formula	symmetry	case	functional	remark	result
Ba4MgSi2N6	Fddd	N vacancy, site 32h at 0.09 0.37 0.44	r²SCAN with HSE06 band edges	further charges may be stable	full width at half maximum of the emission band at 300 K for electron capture at charge +2 0.52 eV
Hf2N2O	I4/mmm	oxygen-site vacancy	r²SCAN with HSE06 band edges	further charges may be stable	PL FWHM (300 K, hole capture, initial charge 0) 0.39 eV